{"formula": "IrO8RuTi2", "sg": "Cmm2", "xc": "GGA-PBE", "remark": "another spin order may be lower", "total spin moment [μB/formula unit]": 0.89}
{"formula": "strontium indate (SrIn2O4)", "sg": "Pnma", "xc": "HSE", "total spin moment [μB/formula unit]": 0.00}
{"formula": "Ba3KO9Ru2", "sg": "P63/mmc", "xc": "WC", "remark": "another spin order may be lower", "total spin moment [μB/formula unit]": 5.00}
{"formula": "BaMoSe3", "sg": "P63/mmc", "xc": "GGA-PBEsol", "remark": "another spin order may be lower", "total spin moment [μB/formula unit]": 1.3}
{"formula": "Ga2Ge2Na", "sg": "P-3m1", "xc": "GGA-PBE", "total spin moment [μB/formula unit]": 0.00}
{"formula": "dichromium boride (Cr2B)", "sg": "I4/mcm", "xc": "r²SCAN", "total spin moment [μB/formula unit]": 0.00}
{"formula": "CdFe5O8", "sg": "F-43m", "xc": "rSCAN", "remark": "another spin order may be lower", "total spin moment [μB/formula unit]": 14.06}
{"formula": "Mn2S3Sc", "sg": "Immm", "xc": "GGA-PBEsol", "remark": "another spin order may be lower", "total spin moment [μB/formula unit]": 8.83}
{"formula": "Mn4ScTa", "sg": "R3m", "xc": "r²SCAN", "total spin moment [μB/formula unit]": 4.15}
{"formula": "Mn2Al4Si5O18", "sg": "Cccm", "xc": "r2SCAN+U", "total spin moment [μB/formula unit]": 0.00}
{"formula": "Co2Ga3Ir", "sg": "P4/mmm", "xc": "GGA-PBEsol", "total spin moment [μB/formula unit]": 0.50}
{"formula": "AuCu2NbTe4", "sg": "P-42m", "xc": "r2SCAN+rVV10", "total spin moment [μB/formula unit]": 0.00}